Calculated properties

r²SCAN+rVV10 gives LiGdCl4 [I4_1/a] a conventional cell volume (Z = 4) of 542.2 Å³. TM gives In2SbTe [P4/mmm] a conventional cell volume of 111.8 Å³ and a number of atoms in the cell of 4. DFT-r2SCAN gives Zn7S3Te4 [Imm2] a conventional cell volume of 684.1 Å³, a number of atoms in the cell of 28 and a volume per atom of 24.43 Å³. DFT-r2SCAN predicts that GdAuSi [P6_3/mmc] has a conventional cell volume of 127.3 Å³ and a number of atoms in the cell of 6. PET-OMAD-S (machine-learned potential) gives ScTi2N3 [P-3m1] a conventional cell volume of 58.80 Å³, a number of atoms in the cell of 6 and a volume per atom of 9.799 Å³. DFT-PBEsol predicts that Sc8SnGe3Se4 [R-3m] has a conventional cell volume (hexagonal axes) of 989.5 Å³, a number of formula units Z of 3 and a volume per atom of 20.61 Å³. MACE-MPA-0 (machine-learned potential) predicts that gadolinium oxytelluride (Gd2O2Te) [I4/mmm] has a conventional cell volume of 199.9 Å³, a number of atoms in the cell of 10 and a volume per atom of 19.99 Å³. MS-PBEl predicts that Cd2SeTe [P-4m2] has a conventional cell volume (4 atoms) of 129.7 Å³. DFT-r2SCAN predicts that ScRu3B [Pm-3m] has a conventional cell volume (Z = 1) of 68.85 Å³. DFT-r2SCAN predicts that LaNi2Sn [R-3m] has a conventional cell volume (hexagonal axes) of 242.3 Å³ and a number of atoms in the cell of 12. EAM (force field) predicts that Pt5Cu [P-6m2] has a conventional cell volume of 86.48 Å³ and a number of atoms in the cell of 6. DFT-r2SCAN gives CaMgNb2O6 [R3] a conventional cell volume (hexagonal axes, Z = 3) of 356.1 Å³ and a volume per atom of 11.87 Å³. DFT-r2SCAN gives HfTiTa2B4 [Pmm2] a conventional cell volume (8 atoms) of 91.68 Å³ and a volume per atom of 11.46 Å³. HISS gives Y3NiZn2 [P2/m] a conventional cell volume (6 atoms) of 129.8 Å³. DFT-r2SCAN gives Nb2Cr2Mn2Ga3C3 [C2/c] a conventional cell volume of 591.8 Å³ and a number of atoms in the cell of 48. r²SCAN+D3(BJ) predicts that wurtzite zinc selenide [P6_3mc] has a conventional cell volume of 89.51 Å³ and a number of atoms in the cell of 4.